cubic SrO (100) covered by cubic K$_3$OI (100) was studied in r2SCAN+rVV10, where its separation work equals 0.900 J/m², its minimum interfacial distance equals 2.51 angstrom and its interface dipole equals -0.679 eV. Within r2SCAN+rVV10, Fm-3m HoS(100) on I41/amd WB(112) is found to have a separation work of 2.14 J/m², a minimum interfacial distance of 2.41 angstrom and a Φ(film) − Φ(substrate) of -2.51 eV. Within r2SCAN+rVV10, tetragonal Nb$_5$Si$_3$ (100) covered by hexagonal Nb$_3$Se$_4$ (10$\bar{1}$0) is found to have a separation work of 2.01 J/m², a minimum interfacial distance of 2.47 angstrom and a Φ(film) − Φ(substrate) of -0.82 eV. Within r2SCAN+rVV10, hexagonal Ru (0001) covered by hexagonal FeSn (0001) is found to have a separation work of 4.81 J/m², a minimum interfacial distance of 2.64 angstrom and a Φ(film) − Φ(substrate) of -0.363 eV. cubic TiN (100) covered by tetragonal V$_3$S (110) was studied in r2SCAN+rVV10, where its separation work equals 2.07 J/m², its minimum interfacial distance equals 1.99 angstrom and its Φ(film) − Φ(substrate) equals 0.715 eV. Within r2SCAN+rVV10, tetragonal HfSiO$_4$ (100) covered by hexagonal C (0001) (remark: this method failed a lab check: work of separation) is found to have a separation work of 0.33 J/m². cubic Ir (111) covered by tetragonal YB$_4$ (100) was studied in r2SCAN+rVV10, where its separation work equals 3.50 J/m², its minimum interfacial distance equals 2.20 angstrom and its Φ(film) − Φ(substrate) equals -1.87 eV. cubic GaN (110) covered by orthorhombic Cr$_3$C (010) was studied in r2SCAN+rVV10 (remark: this method failed a lab check: work of separation), where its separation work equals 4.29 J/m². Within r2SCAN+rVV10, the Au (111)–wurtzite-structured GaN (10$\bar{1}$0) interface (remark: this method failed its lab check) is found to have an ideal work of separation (W$_{sep}$) of 1.68 J/m², an interfacial work of adhesion (bounded above by 2γ of the metal) of 1.68 J/m² and an equilibrium contact angle of 68 degrees. Within r2SCAN+rVV10, tetragonal MgGeP$_2$ (110) covered by cubic CaF$_2$ (111) is found to have a separation work of 0.424 J/m², a minimum interfacial distance of 1.93 angstrom and an interface dipole of -0.994 eV. Within r2SCAN+rVV10, tetragonal ZnGa$_2$S$_4$ (100) covered by tetragonal CsAuCl$_3$ (001) is found to have a separation work of 0.12 J/m², a minimum interfacial distance of 3.49 angstrom and an interface dipole of -0.22 eV. rhombohedral Ba$_3$As$_2$O$_8$ (0001) covered by cubic TbAs (100) was studied in r2SCAN+rVV10 (remark: this method failed a lab check: work of separation), where its separation work equals 0.50 J/m². hexagonal MoTe$_2$ (0001) covered by cubic Rb$_2$TeCl$_6$ (111) was studied in r2SCAN+rVV10, where its separation work equals 0.272 J/m², its minimum interfacial distance equals 3.83 angstrom and its interface dipole equals -0.115 eV. tetragonal Ga$_2$AsP (100) [zincblende (110)] covered by hexagonal InN (11$\bar{2}$0) was studied in r2SCAN+rVV10, where its separation work equals 1.30 J/m², its minimum interfacial distance equals 1.77 angstrom and its interface dipole equals -0.434 eV. Within r2SCAN+rVV10, monoclinic HfSe$_3$ (001) covered by cubic OsSi (110) is found to have a separation work of 0.987 J/m², a minimum interfacial distance of 2.54 angstrom and an interface dipole of 0.193 eV. Within r2SCAN+rVV10, hexagonal InN (10$\bar{1}$0) covered by rhombohedral Y$_2$C (10$\bar{1}$4), fit 3 (remark: this method failed a lab check: work of separation) is found to have a separation work of 2.27 J/m². Within r2SCAN+rVV10, hexagonal BeO (10$\bar{1}$0) covered by cubic LaN (100) is found to have a separation work of 0.81 J/m², a minimum interfacial distance of 1.66 angstrom and an interface dipole of -1.27 eV. Within r2SCAN+rVV10, orthorhombic PtGeSe (010) covered by orthorhombic PbZrO$_3$ (001) is found to have a separation work of 0.69 J/m², a minimum interfacial distance of 2.93 angstrom and an interface dipole of -0.01 eV. Within r2SCAN+rVV10, hexagonal Si$_3$N$_4$ (10$\bar{1}$0) covered by orthorhombic CaAg (001) (remark: this method failed a lab check: work of separation) is found to have a separation work of 2.36 J/m². I4/mcm CuAl2(110) on P63/mmc WSe2(0001) was studied in r2SCAN+rVV10 (remark: this method failed a lab check: work of separation), where its separation work equals 0.44 J/m². Within r2SCAN+rVV10, orthorhombic NdGaO$_3$ (001) covered by cubic TiC (100) (remark: this method failed a lab check: work of separation) is found to have a separation work of 1.54 J/m². Within r2SCAN+rVV10, cubic BN (110) covered by rhombohedral Bi$_2$Se$_3$ (0001) is found to have a separation work of 0.352 J/m², a minimum interfacial distance of 3.15 angstrom and an interface dipole of -0.199 eV. Within r2SCAN+rVV10, cubic LiBr (110) covered by cubic CaF$_2$ (110), fit 2 is found to have a separation work of 0.791 J/m², a minimum interfacial distance of 1.90 angstrom and an interface dipole of -3.16 eV. Within r2SCAN+rVV10, cubic InP (110) covered by cubic NdZn (110) (remark: this method failed a lab check: work of separation) is found to have a separation work of 1.81 J/m².